TiSe2 (titanium diselenide) (P21/c)
functional: optB88-vdW
conventional cell volume: 256.4 Å³
number of atoms in the cell: 12

D022-Ga3Ti (I4/mmm)
functional: SevenNet-l3i5 (machine-learned potential)
unit cell volume: 127.6 Å³
number of atoms in the cell: 8

NbRu3Ti2 (P4/mmm)
functional: r2SCAN
cell volume: 89.03 Å³
number of formula units Z: 1

AgOTeY (R3m)
functional: PBEsol
unit cell volume (hexagonal axes): 241.2 Å³
number of atoms in the cell: 12

CrN3Sr2 (P-1)
functional: r2SCAN+rVV10
unit-cell volume (Z = 2): 184.4 Å³
volume per atom: 15.37 Å³

CuMgSn (F-43m)
functional: PBEsol
volume of the unit cell (12 atoms): 233.0 Å³

KGaO2 (potassium metagallate) (P63/mmc)
functional: PBEsol
volume of the unit cell: 96.64 Å³
number of formula units Z: 2

rutile tin dioxide
functional: PBEsol
unit cell volume (6 atoms): 73.28 Å³

Al2Li4S7SeTl2 (P1)
functional: SevenNet-0 (machine-learned potential)
unit cell volume: 365.6 Å³
number of formula units Z: 1

AlPd4Sc2Y (R-3m)
functional: r2SCAN
cell volume V (hexagonal axes): 434.2 Å³
number of formula units Z: 3

GaN5Sc2Y2 (R3m)
functional: r2SCAN
volume of the conventional unit cell (hexagonal axes, 30 atoms): 369.1 Å³

HfSe6Zr2 (Immm)
functional: MACE-MPA-0 (machine-learned potential)
cell volume (18 atoms): 417.8 Å³

LaGeS (P4/nmm)
functional: optB88-vdW
volume of the unit cell: 146.9 Å³
number of formula units Z: 2
volume per atom: 24.48 Å³

Ca2O6TaTi (P21/m)
functional: r2SCAN
unit cell volume: 235.6 Å³
number of atoms in the cell: 20
volume per atom: 11.78 Å³

O6PbSr2Zr (I4/m)
functional: MACE-MPA-0 (machine-learned potential)
cell volume: 296.0 Å³
number of atoms in the cell: 20
volume per atom: 14.80 Å³

O6Ru2Yb (P-31m)
functional: r2SCAN
unit cell volume: 108.8 Å³
number of formula units Z: 1